First-principles data

With DFT (r2SCAN), we obtain for RhAgZn6 (space group Pmm2) a volume of 14 Å³/atom.
Calculations on CsNiOs2O8 (space group P-1) with r²SCAN+U yield a nearest neighbours (Os–O) of 1.75 Å, a nearest neighbours (Ni–O) of 2.01 Å and a nearest neighbours (Cs–O) of 3.13 Å.
With r²SCAN+rVV10, we obtain for CuSbSe2 (space group Pm) an elastic constant (C46) of 10.9 GPa.
Calculations on amorphous Sb17Si21Te62 with r²SCAN+rVV10 (remark: a learned potential made the glass) yield a density of 4.916 g/cm³, a Young's modulus of 16.703 GPa, a mean coordination of 2.617, a mean bond length of 2.659 Å and a formation energy of 0.015 eV/atom.
With N12, we obtain for AuBiS2 (space group R-3m) (-0.75% biaxial strain in the (0001) plane) an energy relative to the unstrained cell of 0.670 meV/atom and a mean in-plane stress, positive in tension of -0.367 GPa.
Calculations on a film of P63/mmc MgMoN2 (0001) on Pnma calcium orthogermanate (010) with r²SCAN+rVV10 yield a work of separation of 1.93 J/m², a shortest distance across of 1.97 Å and an interface dipole of 2.13 eV.
With DFT (r2SCAN), we obtain for ScMn6AlGe5 (scandium manganese aluminum germanide) (space group P-6m2) a net magnetic moment of 0.0 μB/atom.
Calculations on conduction electrons in Ba2Ca2BiSbO (space group I4mm) with HSE06 + spin-orbit coupling yield a Seebeck coefficient at 300 K (doping 1e+18 per cm³) of -304 μV/K, a Seebeck coefficient at 300 K (doping 1e+19 per cm³) of -131 μV/K and a Seebeck coefficient at 300 K (doping 1e+20 per cm³) of -41 μV/K.
With hybrid DFT (HSE06), we obtain for Gd2V2O7 (gadolinium vanadium oxide) (space group Fd-3m) a calculated least direct gap of 2.18 eV.
Calculations on a film of R-3c LaCuO3 (11-20) on Cmcm BaPd (010) with r²SCAN+rVV10 yield a work of separation of 2.43 J/m², a shortest distance across of 2.09 Å and a contact potential of 3.89 eV.
Calculations on intermetallic YScRh (space group P21/m) with DFT (r2SCAN) yield a field gradient Vzz (Rh) of -12.8 ×10²¹ V/m² and a field gradient's asymmetry (Rh) of 0.28.
With DFT (r2SCAN), we obtain for intermetallic TaMo3 (space group Imma) a formation energy of -0.1 eV/atom.